Computed values

Q: What does DFT (r2SCAN) give for triclinic TlGeClF6 in P1, #1?
A: The mean Bader charge (Tl) is 1.78 e, the mean Bader charge (Ge) is 2.79 e, the mean Bader charge (Cl) is -0.32 e and the mean Bader charge (F) is -0.71 e.

Q: What does r2SCAN+rVV10 give for orthorhombic Na2PbSnS4 in Pmn21, #31?
A: The mean Bader charge (Na) is 0.86 e, the mean Bader charge (Pb) is 1.05 e, the mean Bader charge (Sn) is 1.61 e and the mean Bader charge (S) is -1.09 e.

Task: estimate the r2SCAN+rVV10 result for triclinic Rb2NbTe2S in P-1, #2.
Answer: mean Bader charge (Rb) 0.81 e, mean Bader charge (Nb) 1.44 e, mean Bader charge (Te) -1.00 e and mean Bader charge (S) -1.06 e

Q: What does r2SCAN+U give for cubic Ra2CrNbO6 in Fm-3m, #225?
A: The mean Bader charge (Ra) is 1.62 e, the mean Bader charge (Cr) is 1.89 e, the mean Bader charge (Nb) is 2.77 e and the mean Bader charge (O) is -1.32 e.

Q: What does r2SCAN+U give for Rb2MnU3O12 in R-3m?
A: The mean Bader charge (Rb) is 0.92 e, the mean Bader charge (Mn) is 2.08 e, the mean Bader charge (U) is 3.05 e and the mean Bader charge (O) is -1.09 e.

Task: estimate the r2SCAN+U+rVV10 result for monoclinic Fe2InI8 in Cm, #8.
Answer: mean Bader charge (Fe) 1.07 e, mean Bader charge (In) 1.20 e and mean Bader charge (I) -0.42 e

Task: estimate the DFT (r2SCAN) result for orthorhombic ScAuSi in Pnma, #62.
Answer: mean Bader charge (Sc) 1.58 e, mean Bader charge (Au) -1.19 e and mean Bader charge (Si) -0.39 e

Task: estimate the DFT (r2SCAN) result for tetragonal Mg2Ag2Sn in P4/mbm, #127.
Answer: mean Bader charge (Mg) 1.56 e, mean Bader charge (Ag) -1.32 e and mean Bader charge (Sn) -0.48 e

Q: What does DFT (r2SCAN) give for S-phase MgCuAl2?
A: The mean Bader charge (Mg) is 1.58 e, the mean Bader charge (Cu) is -2.94 e and the mean Bader charge (Al) is 0.68 e.

Q: What does r2SCAN+U give for Sr2LaPuO6 in P21/c?
A: The mean Bader charge (Sr) is 1.61 e, the mean Bader charge (La) is 2.11 e, the mean Bader charge (Pu) is 2.57 e and the mean Bader charge (O) is -1.32 e.

Task: estimate the DFT (r2SCAN) result for SrGaF6 in R-3m.
Answer: mean Bader charge (Sr) 1.78 e, mean Bader charge (Ga) 2.20 e and mean Bader charge (F) -0.66 e

Task: estimate the DFT (r2SCAN) result for orthorhombic Sc2NiP in Amm2, #38.
Answer: mean Bader charge (Sc) 1.56 e, mean Bader charge (Ni) -1.39 e and mean Bader charge (P) -1.73 e

Q: What does DFT (r2SCAN) give for triclinic Eu3NpO7 in P-1, #2?
A: The mean Bader charge (Eu) is 1.96 e, the mean Bader charge (Np) is 2.77 e and the mean Bader charge (O) is -1.23 e.

Q: What does r2SCAN+U+rVV10 give for MgV6O5F19 in P1?
A: The mean Bader charge (Mg) is 1.80 e, the mean Bader charge (V) is 2.44 e, the mean Bader charge (O) is -0.86 e and the mean Bader charge (F) is -0.64 e.

Task: estimate the DFT (r2SCAN) result for tetragonal Ta2FeNiSn2 in I-42d, #122.
Answer: mean Bader charge (Ta) 1.14 e, mean Bader charge (Fe) -0.96 e, mean Bader charge (Ni) -1.12 e and mean Bader charge (Sn) -0.10 e

Task: estimate the DFT (r2SCAN) result for monoclinic Sc4COS2 in P2/m, #10.
Answer: mean Bader charge (Sc) 1.70 e, mean Bader charge (C) -2.29 e, mean Bader charge (O) -1.55 e and mean Bader charge (S) -1.48 e